Calculated properties

FeCoIrZn (F-43m) by r2SCAN -> ⟨q_Bader⟩(Fe) 0.60 e, ⟨q_Bader⟩(Co) 0.13 e, ⟨q_Bader⟩(Ir) -1.11 e, ⟨q_Bader⟩(Zn) 0.38 e